Calculated properties

rhombohedral Tl₂PbCr₂O₈ (R-3m), electrons | r2SCAN + SOC | maximum power factor per unit relaxation time (PF/τ) at 300 K 7.5 ×10¹⁰ W/(m K² s) | maximum power factor per unit relaxation time (PF/τ) at 600 K 15 ×10¹⁰ W/(m K² s) | maximum power factor per unit relaxation time (PF/τ) at 900 K 24 ×10¹⁰ W/(m K² s)
rhombohedral ScIrF₆ (R-3), electrons | HSE06 + SOC | maximum power factor per unit relaxation time (PF/τ) at 300 K 38 ×10¹⁰ W/(m K² s) | maximum power factor per unit relaxation time (PF/τ) at 600 K 66 ×10¹⁰ W/(m K² s) | maximum power factor per unit relaxation time (PF/τ) at 900 K 81 ×10¹⁰ W/(m K² s)